First-principles data

1. Ba1 Cr2 O8 Tl2 (space group R3̄m), neutral native Ba interstitial, 26-atom host supercell: r²SCAN largest shift of a host atom 0.724 Å